Calculated properties

compound & symmetry & functional & reflectance (450 nm) [%] & reflectance (550 nm) [%] & reflectance (633 nm) [%] & reflectance (650 nm) [%] \\
\hline
BaAcAg$_4$ & P6/mmm & r2SCAN & 53 & 67 & 67 & 68 \\
Rh$_4$CuGe$_2$ & R$\bar{3}$m & r2SCAN & 43 & 53 & 52 & 52 \\
BaRuGa2Al & P4/mmm & r2SCAN & 43 & 45 & 42 & 42 \\
Y$_4$S$_3$ & R$\bar{3}$m & r2SCAN+rVV10 & 45 & 70 & 68 & 69 \\
CaYSc$_2$S$_4$ & P2/m & r2SCAN & 6 & 45 & 67 & 70 \\
Sc$_2$Rh$_4$ZnAl & P4/mmm & r2SCAN & 43 & 46 & 61 & 60 \\
Tl$_8$HgO$_4$ & C2/m & r2SCAN+rVV10 & 32 & 31 & 33 & 33 \\
Nb$_2$PtSe$_4$S$_2$ & C2/m & r2SCAN+rVV10 & 37 & 35 & 35 & 34 \\
Zr$_5$ZnSb$_2$ & I4/mcm & r2SCAN & 40 & 43 & 53 & 55 \\
Y2CH2 & P-3m1 & r2SCAN & 24 & 30 & 35 & 36 \\
ScRhPdZn & F-43m & r2SCAN & 45 & 52 & 55 & 56 \\
Ta2RhSe6 & C2/m & r2SCAN+rVV10 & 39 & 35 & 33 & 33 \\
Mn3Co5 & Cmmm & r2SCAN & 50 & 50 & 62 & 63 \\
Cu$_5$Zn$_7$Ga & Imm2 & r2SCAN & 78 & 81 & 81 & 80 \\
BaYMg$_4$ & F$\bar{4}$3m & r2SCAN & 55 & 40 & 55 & 59 \\
MgHfZr$_6$ & P4/mmm & r2SCAN & 54 & 61 & 65 & 65 \\
CaAu$_2$Al$_2$ & I4/mmm & r2SCAN & 59 & 59 & 74 & 75 \\
Sr2Ni3ZnGe4 & P-4m2 & r2SCAN & 36 & 45 & 56 & 57 \\
D024 HfPd$_3$ & P6$_3$/mmc & r2SCAN & 63 & 57 & 54 & 54 \\
Sr$_3$Pt$_2$Ga$_9$ & Immm & r2SCAN & 55 & 56 & 60 & 60 \\
Pt$_3$Cu & Cmmm & r2SCAN & 68 & 72 & 75 & 75 \\
EuZn$_2$Ge$_2$ & I4/mmm & r2SCAN & 53 & 51 & 52 & 52 \\
VWMo$_3$ & Cmcm & r2SCAN & 59 & 57 & 60 & 60 \\
Au$_8$GaSi$_2$ & C2/m & r2SCAN & 63 & 73 & 76 & 77 \\